First-principles data

Ga3AlP4 (P-43m), point defect Ga_i by r2SCAN with HSE06 band edges (remark: further charges may be stable) → zero-phonon line for electron capture in charge state +2 1.70 eV, Franck–Condon relaxation energy on electron trapping by the +2 charge state 0.13 eV, luminescence peak if a centre of charge +2 captures an electron radiatively 1.57 eV, luminescence band width at room temperature for capture of an electron by the defect with charge +2 0.19 eV
arsenopyrite-type RhP2 (P21/c), O on P's site, site 4e at 0.34 0.62 0.13 by r2SCAN with HSE06 band edges (remark: further charges may be stable) → no-phonon line energy for hole trapping by the defect in charge state 0 0.53 eV, lattice relaxation energy for hole capture by the 0 charge state 0.10 eV, average phonon energy ⟨ħω⟩ for hole trapping at a defect of charge 0 32 meV, lower bound on the electron–phonon coupling strength (Huang–Rhys S) for hole capture at defect charge 0 3.2, classical barrier height Eb for nonradiative h⁺ capture at q = 0 0.44 eV, peak photon energy emitted if hole capture by the 0 charge state is radiative 0.43 eV
HfO2 (Pca21), La on Hf's site by r2SCAN with HSE06 band edges → zero-phonon line for electron capture in charge state 0 5.27 eV, Franck–Condon relaxation energy on electron trapping by the 0 charge state 1.21 eV, average phonon energy ⟨ħω⟩ for electron trapping at a defect of charge 0 53 meV, lower bound on the Huang–Rhys factor S for electron capture in charge state 0 22.7, classical electron capture barrier for charge state 0 3.41 eV, luminescence peak if a centre of charge 0 captures an electron radiatively 4.06 eV
Ga3AlN4 (Cm), C on N's site, site 2a at 0.44 0 0.77 by r2SCAN with HSE06 band edges → zero-phonon line for electron capture in charge state 0 2.51 eV, Franck–Condon relaxation energy on electron trapping by the 0 charge state 0.50 eV, average phonon energy ⟨ħω⟩ for electron trapping at a defect of charge 0 61 meV, lower bound on the Huang–Rhys factor S for electron capture in charge state 0 8.1, luminescence peak if a centre of charge 0 captures an electron radiatively 2.01 eV
aluminium selenide (Al2Se3) (Cc), point defect As_Se, on the 4a site, fractional coordinates 0.36, 0.41, 0.12 by r2SCAN with HSE06 band edges (remark: further charges may be stable) → zero-phonon line for electron capture in charge state 0 1.96 eV, Franck–Condon relaxation energy on electron trapping by the 0 charge state 0.56 eV, average phonon energy ⟨ħω⟩ for electron trapping at a defect of charge 0 32 meV, lower bound on the Huang–Rhys factor S for electron capture in charge state 0 17.5, classical electron capture barrier for charge state 0 0.89 eV, luminescence peak if a centre of charge 0 captures an electron radiatively 1.41 eV
K4Er3ScO8 (R-3m), point defect v_K, on the 3a site, fractional coordinates 0, 0, 0 by r2SCAN with HSE06 band edges (remark: further charges may be stable) → zero-phonon line for electron capture in charge state 0 4.57 eV, Franck–Condon relaxation energy on electron trapping by the 0 charge state 1.14 eV, average phonon energy ⟨ħω⟩ for electron trapping at a defect of charge 0 48 meV, lower bound on the Huang–Rhys factor S for electron capture in charge state 0 23.6, classical electron capture barrier for charge state 0 2.59 eV, luminescence peak if a centre of charge 0 captures an electron radiatively 3.43 eV
Ag2SiO3 (P212121), Ag vacancy, site 4a at 0.02 0.09 0.28 by r2SCAN with HSE06 band edges (remark: further charges may be stable) → zero-phonon line for electron capture in charge state 0 1.27 eV, Franck–Condon relaxation energy on electron trapping by the 0 charge state 0.48 eV, average phonon energy ⟨ħω⟩ for electron trapping at a defect of charge 0 61 meV, classical electron capture barrier for charge state 0 0.32 eV, luminescence peak if a centre of charge 0 captures an electron radiatively 0.79 eV, luminescence band width at room temperature for capture of an electron by the defect with charge 0 0.44 eV
sodium metaphosphate (NaPO3) (P-1), point defect C_O, 2i Wyckoff site with reduced coordinates (0.13, 0.91, 0.24) by r2SCAN with HSE06 band edges → no-phonon line energy for hole trapping by the defect in charge state -1 3.77 eV, lattice relaxation energy for hole capture by the -1 charge state 1.30 eV, average phonon energy ⟨ħω⟩ for hole trapping at a defect of charge -1 84 meV, lower bound on the electron–phonon coupling strength (Huang–Rhys S) for hole capture at defect charge -1 15.4, peak photon energy emitted if hole capture by the -1 charge state is radiative 2.47 eV
Sr6Pd5O15 (C2), point defect F_O, 4c site (0.14, 0.85, 0.85) by r2SCAN with HSE06 band edges → no-phonon line energy for hole trapping by the defect in charge state 0 1.31 eV, classical barrier height Eb for nonradiative h⁺ capture at q = 0 0.05 eV
lithium rubidium molybdate (RbLiMoO4) (Cc), point defect v_Li by r2SCAN with HSE06 band edges → zero-phonon line for electron capture in charge state 0 4.43 eV, Franck–Condon relaxation energy on electron trapping by the 0 charge state 1.01 eV, average phonon energy ⟨ħω⟩ for electron trapping at a defect of charge 0 73 meV, classical electron capture barrier for charge state 0 2.92 eV, luminescence peak if a centre of charge 0 captures an electron radiatively 3.43 eV, luminescence band width at room temperature for capture of an electron by the defect with charge 0 0.68 eV
β-La2WO6 (P212121), N on O's site, site 4a at 0.0 0.29 0.82 by r2SCAN with HSE06 band edges → zero-phonon line for electron capture in charge state 0 3.33 eV, Franck–Condon relaxation energy on electron trapping by the 0 charge state 1.12 eV, average phonon energy ⟨ħω⟩ for electron trapping at a defect of charge 0 58 meV, lower bound on the Huang–Rhys factor S for electron capture in charge state 0 19.3, classical electron capture barrier for charge state 0 1.08 eV, luminescence peak if a centre of charge 0 captures an electron radiatively 2.21 eV
chalcopyrite copper aluminum telluride, point defect v_Te by r2SCAN+rVV10 with HSE06 band edges (remark: further charges may be stable) → zero-phonon line for electron capture in charge state 0 1.20 eV, Franck–Condon relaxation energy on electron trapping by the 0 charge state 0.88 eV
alpha-BeCl2 (Ibam), Mg on Be's site by r2SCAN+rVV10 with HSE06 band edges → zero-phonon line for electron capture in charge state +1 6.67 eV, Franck–Condon relaxation energy on electron trapping by the +1 charge state 1.77 eV, luminescence peak if a centre of charge +1 captures an electron radiatively 4.90 eV, luminescence band width at room temperature for capture of an electron by the defect with charge +1 0.77 eV
potassium metaphosphate (KPO3) (P21/c), point defect C_O, atomic position 4e: 0.16, 0.04, 0.14 by r2SCAN with HSE06 band edges → zero-phonon line for electron capture in charge state 0 3.89 eV, Franck–Condon relaxation energy on electron trapping by the 0 charge state 1.97 eV, average phonon energy ⟨ħω⟩ for electron trapping at a defect of charge 0 68 meV, lower bound on the Huang–Rhys factor S for electron capture in charge state 0 29.1, classical electron capture barrier for charge state 0 0.47 eV, luminescence peak if a centre of charge 0 captures an electron radiatively 1.92 eV
KBH4 (P42/nmc), Ge on B's site by r2SCAN with HSE06 band edges → no-phonon line energy for hole trapping by the defect in charge state 0 5.12 eV, lattice relaxation energy for hole capture by the 0 charge state 2.56 eV, peak photon energy emitted if hole capture by the 0 charge state is radiative 2.57 eV, photoluminescence linewidth at room temperature for recombination of a valence-band hole with the defect in charge state 0 1.21 eV
KErO2 (R-3m), C on O's site by r2SCAN with HSE06 band edges (remark: further charges may be stable) → no-phonon line energy for hole trapping by the defect in charge state -1 3.52 eV, lattice relaxation energy for hole capture by the -1 charge state 0.95 eV, average phonon energy ⟨ħω⟩ for hole trapping at a defect of charge -1 46 meV, lower bound on the electron–phonon coupling strength (Huang–Rhys S) for hole capture at defect charge -1 20.5, classical barrier height Eb for nonradiative h⁺ capture at q = -1 1.76 eV, peak photon energy emitted if hole capture by the -1 charge state is radiative 2.58 eV
Zn4Te3Se (P-43m), point defect v_Se by r2SCAN+rVV10 with HSE06 band edges → no-phonon line energy for hole trapping by the defect in charge state +1 1.43 eV, average phonon energy ⟨ħω⟩ for hole trapping at a defect of charge +1 12 meV, classical barrier height Eb for nonradiative h⁺ capture at q = +1 0.07 eV
platinum(IV) fluoride (PtF4) (Fdd2), point defect Tm_Pt by r2SCAN with HSE06 band edges (remark: further charges may be stable) → zero-phonon line for electron capture in charge state 0 1.99 eV, Franck–Condon relaxation energy on electron trapping by the 0 charge state 0.82 eV, average phonon energy ⟨ħω⟩ for electron trapping at a defect of charge 0 33 meV, lower bound on the Huang–Rhys factor S for electron capture in charge state 0 25.0, classical electron capture barrier for charge state 0 0.41 eV, luminescence peak if a centre of charge 0 captures an electron radiatively 1.16 eV
YAG (yttrium aluminum garnet) (Ia-3d), point defect Cr_Y by r2SCAN with HSE06 band edges (remark: further charges may be stable) → no-phonon line energy for hole trapping by the defect in charge state -1 4.25 eV, lattice relaxation energy for hole capture by the -1 charge state 1.46 eV, average phonon energy ⟨ħω⟩ for hole trapping at a defect of charge -1 48 meV, lower bound on the electron–phonon coupling strength (Huang–Rhys S) for hole capture at defect charge -1 30.3, classical barrier height Eb for nonradiative h⁺ capture at q = -1 1.34 eV, peak photon energy emitted if hole capture by the -1 charge state is radiative 2.79 eV
lanthanum copper oxysulfide (LaCuOS) (P4/nmm), point defect Zr_La by r2SCAN with HSE06 band edges → no-phonon line energy for hole trapping by the defect in charge state 0 1.60 eV, lattice relaxation energy for hole capture by the 0 charge state 0.43 eV, average phonon energy ⟨ħω⟩ for hole trapping at a defect of charge 0 30 meV, lower bound on the electron–phonon coupling strength (Huang–Rhys S) for hole capture at defect charge 0 14.2, classical barrier height Eb for nonradiative h⁺ capture at q = 0 0.81 eV, peak photon energy emitted if hole capture by the 0 charge state is radiative 1.18 eV
BiMg2O2(PO4) (Pnma), point defect v_Bi by r2SCAN with HSE06 band edges → zero-phonon line for electron capture in charge state -2 1.94 eV, Franck–Condon relaxation energy on electron trapping by the -2 charge state 1.03 eV, average phonon energy ⟨ħω⟩ for electron trapping at a defect of charge -2 58 meV, lower bound on the Huang–Rhys factor S for electron capture in charge state -2 17.7, classical electron capture barrier for charge state -2 0.20 eV, luminescence peak if a centre of charge -2 captures an electron radiatively 0.92 eV
La3Au3Bi4 (I-43d), point defect v_Bi by r2SCAN+rVV10 with HSE06 band edges → no-phonon line energy for hole trapping by the defect in charge state 0 0.48 eV, lattice relaxation energy for hole capture by the 0 charge state 0.05 eV, peak photon energy emitted if hole capture by the 0 charge state is radiative 0.43 eV, photoluminescence linewidth at room temperature for recombination of a valence-band hole with the defect in charge state 0 0.12 eV
Zn3TeS2 (Cc), point defect Te_Zn, on the 4a site, fractional coordinates 0.04, 0.4, 0.03 by r2SCAN with HSE06 band edges → zero-phonon line for electron capture in charge state +1 1.53 eV, Franck–Condon relaxation energy on electron trapping by the +1 charge state 0.51 eV, average phonon energy ⟨ħω⟩ for electron trapping at a defect of charge +1 18 meV, classical electron capture barrier for charge state +1 0.50 eV, luminescence peak if a centre of charge +1 captures an electron radiatively 1.02 eV, luminescence band width at room temperature for capture of an electron by the defect with charge +1 0.39 eV
Ruddlesden-Popper SrLa2Al2O7 (I4/mmm), La vacancy by r2SCAN with HSE06 band edges (remark: further charges may be stable) → zero-phonon line for electron capture in charge state -2 2.92 eV, Franck–Condon relaxation energy on electron trapping by the -2 charge state 1.02 eV, average phonon energy ⟨ħω⟩ for electron trapping at a defect of charge -2 64 meV, lower bound on the Huang–Rhys factor S for electron capture in charge state -2 15.9, classical electron capture barrier for charge state -2 0.88 eV, luminescence peak if a centre of charge -2 captures an electron radiatively 1.90 eV